Computed values

MgCu4Sn-type NdMgNi4; r2SCAN; energy above hull (E_hull): 0.0 meV/atom; Fermi-level density of states: 0.56 per eV per atom; unrenormalised electronic heat capacity coefficient: 7.98 mJ/(mol K²); volumetric mass density: 7.71 g cm⁻³; M_tot (excl. 4f): 0.65 μB per formula unit
Ni3Ga7 with 2 of 6 Ni atoms replaced by Fe and 7 of 14 Ga atoms by Sb; r2SCAN (remark: it fails the test of stability); relative volume change upon formation from the pure elements: -14.5 %; formation enthalpy: 0.00901 eV/atom; energy above competing phases: 0.27 eV/atom
Gd5CuBi3 in P6_3/mcm; r2SCAN+rVV10; energy above hull (E_hull): 0.0 meV/atom; E_coh: 4.53 eV/atom; Fermi-level density of states: 0.36 per eV per atom; unrenormalised electronic heat capacity coefficient: 7.65 mJ/(mol K²); volumetric mass density: 10.03 g cm⁻³; formation energy per atom including spin-orbit coupling: -0.821 eV/atom
La5RhAu2 in Pbam; r2SCAN; energy above hull (E_hull): 13 meV/atom; E_coh: 4.69 eV/atom; Fermi-level density of states: 1.01 per eV per atom; unrenormalised electronic heat capacity coefficient: 18.96 mJ/(mol K²); volumetric mass density: 8.27 g cm⁻³; formation energy per atom including spin-orbit coupling: -0.713 eV/atom